First-principles data

harmonic phonons in HSE06 (as a correction to r²SCAN's, with PBEsol+U's Born charges) gives monoclinic Mn5 Na4 O12 in C2 (element: O) an upper-to-lower edge frequency ratio of the lowest phonon band gap (HSE06, 1 if no gap) of 1, a harmonic ZPVE at the HSE06 level of 72.9 meV per atom, a vibrational contribution to the entropy at T = 298 K at the HSE06 level of 349 J/(mol K), an isochoric phonon heat capacity at 298 K (harmonic, HSE06 hybrid functional) of 384 J/(mol K), a centroid of the O partial phonon DOS (HSE06) of 479 1/cm and an average force constant of oxygen (HSE06) of 238 N/m.

r²SCAN+rVV10 gives monoclinic Ag1 Br5 In1 in C2/c an energy above the convex hull of 74 meV per atom, a cohesive energy (E_coh) of 2.52 eV/atom, a Fermi-level density of states of 0.13 per eV per atom, a γ_band of 2.24 mJ/(mol K²) and a ρ_calc of 4.91 g/cc.

r2SCAN predicts that MgB9N in R-3m has a CV at 50 K of 6 J/(mol K), a CV at 100 K of 23 J/(mol K), a CV at 200 K of 74 J/(mol K), a CV at 298 K of 125 J/(mol K), a CV at 600 K of 214 J/(mol K) and a CV at 1000 K of 250 J/(mol K).

r2SCAN gives rhombohedral Ca1 Mn1 Se2 in R3̄m a CV at 50 K of 36.4 J/(mol K), a CV at 100 K of 72.4 J/(mol K), a CV at 200 K of 91.2 J/(mol K), a CV at 298 K of 96.0 J/(mol K), a CV at 600 K of 98.8 J/(mol K) and a CV at 1000 K of 99.6 J/(mol K).

PBEsol+DMFT predicts that MnFe3S4 in P-42m (on the lattice of MnFe3Se4) has a Sommerfeld coefficient γ of 91.68 mJ/(mol K²).

PBEsol+DMFT predicts that hexagonal Mg2 Ni1 Te3 in P6₃22 (remark: not the ground state) has a Sommerfeld coefficient γ of 11.520 mJ/(mol K²).

PBEsol+DMFT gives rhombohedral Co1 Ge2 Si2 Ti1 in R3m a Sommerfeld coefficient γ of 5.652 mJ/(mol K²).

PBEsol, harmonic, at constant volume gives Li5Ni4GaTi2O12 in C2 a harmonic Cv(298 K) from PBEsol of 468 J/(mol K).